{"compound": "PbSn3Ge2Te6", "space_group": "P3m1", "method": "DFT-HSE06", "calculated Eg^dir [eV]": 0.71}
{"compound": "Ba2GeO4", "space_group": "P21/c", "system": "Ge vacancy", "method": "r2SCAN with HSE06 band edges", "remark": "further charges may be stable", "number of unpaired electrons in the +3 charge state": 1, "number of unpaired electrons in the +2 charge state": 0.00, "number of unpaired electrons in the +1 charge state": 1, "number of unpaired electrons in the 0 charge state": 0.00, "number of unpaired electrons in the -2 charge state": 0.00, "number of unpaired electrons in the -3 charge state": 1}
{"compound": "B7NP6", "space_group": "R3, no. 146", "method": "DFT-r2SCAN", "ρ_calc [g cm⁻³]": 3.043, "mean NN distance [Å]": 1.828, "a-axis length [Å]": 8.254, "c-axis lattice parameter [Å]": 7.645, "mean distance between the phosphorus site and the 4 closest atoms [Å]": 1.961}
{"compound": "Ca2Pt4Zn3Ge", "space_group": "P-4m2, no. 115", "method": "DFT-r2SCAN", "formation energy per atom [eV atom⁻¹]": -0.77}
{"compound": "KSr4", "space_group": "R-3m", "method": "DFT-HSE06", "lowest zone-centre optic mode frequency (negative when imaginary) [cm^-1]": 58.25}
{"compound": "FeCo4Pt", "space_group": "P6/mmm, no. 191", "method": "PBEsol+SOC", "total magnetic moment per atom [Bohr magnetons per atom]": 1.61}
{"compound": "Zr2Nb2Pd", "space_group": "I4/mmm, no. 139", "method": "DFT-r2SCAN", "unscreened intraband plasma energy [eV]": 4.72, "smallest principal Drude plasma energy ħω_p [eV]": 3.82, "lowest plasmon excitation energy [eV]": 10.93, "negative of the ratio of the real to the imaginary part of the permittivity at 633 nm": 0.27, "opaque-surface solar absorptance α_sol [%]": 35, "visible light transmission (VLT) through a 10 nm film [%]": 18}
{"compound": "Heusler Cu2TiIn", "method": "DFT-r2SCAN", "first-neighbor distance r(Cu–In) [Å]": 2.68, "first-neighbor distance r(Cu–Ti) [Å]": 2.68}